formula & symmetry & case & method & remark & result \\
\hline
Sc2PBi & P63/mmc & - & PET-OMAD-S (machine-learned potential) & - & bulk modulus B 79 GPa \\
orthorhombic SrCaCuO3 & Imm2, No. 44 & - & r2SCAN meta-GGA & - & VB1–VB2 splitting in the spin channel of the VBM 0.98 eV \\
monoclinic Sr5Rh2 & C2/c, No. 15 & - & r2SCAN meta-GGA & metallic, and in good metals electrons carry most of the heat & ratio of bulk to shear moduli (K/G) 1.94; vl 3.20 km/s; shear sound velocity 1.77 km/s; mean sound velocity vm 1.97 km/s; Debye temperature θD 181 K; κ_min 0.36 W/mK \\
monoclinic RuV2O5 & P2/c, No. 13 & - & r2SCAN+U & - & E_hull (compound itself excluded from the hull) 66 meV per atom \\
cubic zinc fluorogermanate & Fm-3m, No. 225 & - & r2SCAN meta-GGA & - & V/N 13.8 Å^3/atom \\
CuZnP2O7 & P-1 & at 300 K & r2SCAN meta-GGA & - & phonon frequency below which 50% of the heat is carried 59 cm^-1; phonon frequency below which 90% of the heat is carried 179 cm^-1 \\
trigonal RbInUBr6 & P-31c, No. 163 & - & r2SCAN+U & - & number of 4p electrons per rubidium atom in filled states 6.0; barycentre of the filled part of the Rb 4p band referenced to the valence band edge Ev -10.30 eV; number of 5s electrons per indium atom in filled states 1.9; barycentre of the filled part of the In 5s band referenced to the valence band edge Ev -2.08 eV; number of 5p electrons per indium atom in filled states 0.8; number of 6d electrons per uranium atom in filled states 2.2 \\
Ba3ThSe7 & Imm2 & at 600 K & r2SCAN+rVV10 & - & κ_lat 0.81 W/mK; isotope-pure lattice thermal conductivity (LTC) 0.81 W/mK; phonon thermal conductivity κph in grains of size 100 nm 0.68 W/mK; thermal diffusivity α (lattice only) 0.62 mm²/s; CV per unit volume 1.30 MJ/(m³ K); heat-capacity-weighted anharmonic linewidth-to-frequency ratio in percent 4.8 \\